Calculated properties

r²SCAN run on MgTiIrZn (F-43m) finished: softest optical mode frequency at q = 0 (negative if unstable) = 111.6 cm-1, total EPC strength λ = 0.521, electronic mean free path at room temperature = 3.084 nm
SevenNet-0 (machine-learned potential) run on TiPd3Si8 (Pm-3m) finished: softest optical mode frequency at q = 0 (negative if unstable) = -46.32 cm-1